Computed values

compound; space group; functional; result
C15H13MnNO5; P-1, triclinic; r2SCAN+rVV10; theoretical energy band gap 1.15 eV
CrSbO3; Pnma, orthorhombic; r2SCAN+U; "mass density 6.46 g/cm³; E_hull (compound itself excluded from the hull) 198 meV atom⁻¹"
Sc4Rh7P6; Im-3m, cubic; r2SCAN; "optical reflectivity R at 450 nm 47 %; optical reflectivity R at 550 nm 53 %; optical reflectivity R at 633 nm 44 %; optical reflectivity R at 650 nm 47 %"
Y5Ni2Bi; I4/mcm; the Boltzmann equation for a metal (on r2SCAN's electron-phonon coupling, with PBEsol's spin-orbit correction); "conduction-electron mean free path at 300 K calculated with r2SCAN plus any correction for spin-orbit interaction 1.4 nm; intrinsic (phonon-limited) resistivity ρ_e-ph at T = 300 K (r²SCAN plus SOC correction, if any) 265.82 micro-ohm cm; line resistivity at 8 nm linewidth and 300 K (square cross-section, r2SCAN with any spin-orbit coupling correction) 249.8 micro-ohm cm; electron mean free time in the Drude model at 300 K 5.95 fs; ρ_max/ρ_min over directions (r2SCAN, SOC-corrected where applicable) 1.31; ρ_ph(300 K) along the best-conducting direction (r2SCAN, SOC-corrected where applicable) 224.36 micro-ohm cm"